Simulation summary

Crystal; Symmetry; Case; Theory; Remark; Result
Y2RhAuC; P4/mmm; -; r2SCAN; -; "elastic constant C11 212 GPa; elastic constant C12 51.0 GPa; elastic constant C13 61.6 GPa; elastic constant C33 380 GPa; elastic constant C44 36.9 GPa; elastic constant C66 46.2 GPa"
ordered Mg0.5Cd0.5Te; Cm; V(Cd) defect, site 2a at 0.75 0 0.25; r2SCAN+rVV10 with HSE06 band edges; -; full width at half maximum of the emission band at room temperature for electron capture at charge -1 0.34 eV
Nb3CrMo4; P4/mmm; -; HSE06; -; cell volume per atom 16 Å³/atom
C22H22N4NiO4; P-1; -; r2SCAN+rVV10; -; "electric field gradient Vzz at Ni 3.02 ×10²¹ V/m²; EFG asymmetry parameter η at the Ni site 0.56; absolute value of the nuclear quadrupole coupling constant of nickel 11.8 MHz; highest NQR transition frequency for Ni 6.21 MHz"
Cr3(BO3)2; Pnnm; -; HSE06; -; computed Eg 3.7 eV
RbTcF6; Fm-3m; +3% biaxial strain in the (110) plane, other dimensions held; PET-OMat-S (machine-learned potential); without LO-TO splitting; maximum zone-center phonon frequency (no LO-TO splitting) 618 cm^-1
MgSn2; C2/m; -; r2SCAN; -; cell volume per atom 25 Å³/atom
ZnGa2GeN4; Pmn21; temperature: 300; HSE06; -; "κph at room temperature along the most thermally conductive direction, from the BTE at the HSE06 level 95.58 W m-1 K-1; direction-averaged LTC in the isotopically pure limit at room temperature (phonon BTE at the HSE06 level) 101.28 W m-1 K-1; HSE06-BTE ratio of four-phonon to total scattering for heat-conducting modes at room temperature 3.4 %; phonon mean free path at 50% cumulative lattice thermal conductivity at room temperature (BTE, HSE06) 597.9 nm; lattice thermal conductivity along the a axis at room temperature from the Boltzmann transport equation with HSE06 90.18 W m-1 K-1; κ_lat along the b axis at room temperature from the phonon Boltzmann equation in HSE06 92.45 W m-1 K-1"